With PBE, we obtain for intermetallic YTaOs (P4/nmm, #129) a conventional cell volume of 134.0 Å³ and a number of atoms in the cell of 6.